Calculated properties

With r2SCAN+rVV10, we obtain for Na<sub>3</sub>LuCl<sub>6</sub> [#14] a volume of the unit cell (20 atoms) of 475.0 Å³ and a volume per atom of 23.75 Å³.
With PBE, we obtain for InGaP<sub>2</sub> [#8] a cell volume V of 376.9 Å³, a number of formula units Z of 4 and a volume per atom of 23.56 Å³.
With PET-OMat-S (machine-learned potential), we obtain for TiPt<sub>4</sub> [#74] a cell volume (20 atoms) of 315.1 Å³.
With MACE-MPA-0 (machine-learned potential), we obtain for VNi<sub>5</sub> [#189] a cell volume V of 66.59 Å³ and a number of atoms in the cell of 6.
With r²SCAN, we obtain for ZrTi<sub>2</sub>Mn [#123] a unit cell volume (Z = 1) of 66.46 Å³.
Calculations on CsCl-type ruthenium monosilicide [#221] with PBE yield a volume of the unit cell (2 atoms) of 25.29 Å³ and a volume per atom of 12.65 Å³.
With PBE, we obtain for Zn<sub>5</sub>Se<sub>2</sub>Te<sub>3</sub> [#160] a volume of the conventional unit cell (hexagonal axes) of 822.1 Å³, a number of formula units Z of 3 and a volume per atom of 27.40 Å³.
Calculations on Sc<sub>5</sub>Rh<sub>4</sub>Cu [#123] with r²SCAN yield a cell volume (Z = 1) of 166.4 Å³.